Simulation summary

When BaSr5O6 (space group C2/m) is calculated with hybrid DFT (HSE06), the computed bandgap is 4.44 eV.